First-principles data

Zn(OH)F (Pnma), at 300 K by r2SCAN => median group velocity of heat-carrying phonons 2.6 km s⁻¹, κ-weighted median phonon relaxation time 5.0 ps